DFT results

hybrid DFT (HSE06) predicts that Bi3O2F5 (Pnma) has an optical permittivity ε_opt of 3.79, a refractive index n of 1.95, a birefringence δ of 0.066, an electronic zero-frequency reflectivity R(0) of 0.103 and an electronic polarisability of 16.9 Å³ per formula unit.
PET-OMAD-S (machine-learned potential) predicts that TaAlPb2O6 (P4/mmm) (ordering with P4/mmm symmetry, 67% of pairs unlike) has an average volume per atom of 12.1 Å3/atom.
DFT (r2SCAN) predicts that Cu2Zn3As4O16 (P1) has an average Bader volume per Cu atom of 10.3 Å^3, an average Bader volume per Zn atom of 9.7 Å^3, an average Bader volume per As atom of 7.6 Å^3 and an average Bader volume per O atom of 14.4 Å^3.
hybrid DFT (HSE06) gives SnCdRb2O4 (I-4) a calculated E_g^dir of 3.17 eV, a calculated E_gap with SO coupling of 3.17 eV and a calculated direct gap E_g,dir with spin-orbit coupling included of 3.17 eV.
hybrid DFT (HSE06) gives cesium hexabromotungstate(V) (R3m) a calculated E_g^dir of 1.24 eV.
r²SCAN with HSE06 band edges predicts that crystalline NbTaC2 on amorphous HfSiO4 with 7 O/nm² between them (remark: a learned potential made the glass; doubtful) has a Schottky barrier to the valence band of 4.312 eV.
DFT (r2SCAN) predicts that TiNiCu (I4mm) has a nearest-neighbour Ti–Ni distance of 2.52 angstrom and a nearest-neighbour Ti–Cu distance of 2.55 angstrom.
DFT (LDA) predicts that AgNi2Sb (P4/mmm) has an average volume per atom of 14.1 Å3/atom.
r²SCAN with HSE06 band edges predicts that Cd on Ge's site in chalcopyrite CdGeP2 (I-42d) (in the growth that favours it most) has a formation energy in the 0 charge state with the Fermi level at the valence band maximum of 2.35 eV, a formation energy in the -1 charge state with the Fermi level at the valence band maximum of 2.41 eV and a formation energy in the -2 charge state with the Fermi level at the valence band maximum of 2.87 eV.
r²SCAN+rVV10 gives PdTa2S6 (C2/m) a total DOS at the Fermi energy calculated with SOC of 0.07 per eV per atom.
DFT (r2SCAN) gives Sc3IrPd2 (Cmmm) an ε_2 at 0.5 eV excluding the intraband (Drude) term of 74, an ε_2 at 0.75 eV excluding the intraband (Drude) term of 39, an ε_2 at 1 eV excluding the intraband (Drude) term of 24, an ε_2 at 1.25 eV excluding the intraband (Drude) term of 12, an ε_2 at 1.5 eV excluding the intraband (Drude) term of 8.9 and an ε_2 at 2 eV excluding the intraband (Drude) term of 8.3.
r²SCAN+SOC predicts that Cu2ZnTiS2Se2 (Fmm2) has a direction-averaged hole mass m_h (harmonic mean) of 0.963 m₀.